DFT results

r²SCAN predicts that Nd2Ni2In (P4/mbm, #127) has a ħω_p (intraband, unscreened) of 3.63 eV, a lowest unscreened intraband plasma energy over electric-field directions of 3.31 eV, an energy of the lowest plasmon mode of 12.88 eV, a negative of the ratio of the real to the imaginary part of the permittivity at 633 nm of 0.14, a solar absorptance αs (opaque) of 38 % and a fraction of daylight transmitted by a 10-nm-thick film of 22 %.
r²SCAN predicts that Sc6AsP2S3 (C2/m, #12) has a ħω_p (intraband, unscreened) of 4.54 eV, a lowest unscreened intraband plasma energy over electric-field directions of 4.08 eV, an energy of the lowest plasmon mode of 1.53 eV, a width of the transparent window on the high-energy side of the plasmon of 0.00 eV, a solar absorptance αs (opaque) of 54 % and a fraction of daylight transmitted by a 10-nm-thick film of 57 %.
r²SCAN gives Cr3Pt (Pm-3n, #223) a ħω_p (intraband, unscreened) of 2.16 eV, an energy of the lowest plasmon mode of 10.29 eV, a solar absorptance αs (opaque) of 43 %, a fraction of daylight transmitted by a 10-nm-thick film of 20 % and an absorptive part ε2 of the interband dielectric function averaged from 800 to 2500 nm of 46.
r²SCAN gives GdPt2Si2 (P4/nmm, #129) a ħω_p (intraband, unscreened) of 4.27 eV, a lowest unscreened intraband plasma energy over electric-field directions of 3.32 eV, an energy of the lowest plasmon mode of 18.72 eV, a negative of the ratio of the real to the imaginary part of the permittivity at 633 nm of 0.14, a solar absorptance αs (opaque) of 44 % and a fraction of daylight transmitted by a 10-nm-thick film of 38 %.